Calculated properties

formula, symmetry, system, theory, "lattice thermal conductivity at 300 K, averaged over x, y and z [W/(m·K)]", directionally averaged lattice thermal conductivity at 300 K without isotope scattering [W/(m·K)], experiment
zinc-blende AlP, F-43m, +2% uniaxial strain along [110], PET-OMAD-S (machine-learned potential), 85.00, 85.00, "unstrained AlP (F-43m): thermal conductivity 0.9 W/(cm K), or 90 W/(m K) (300 K)"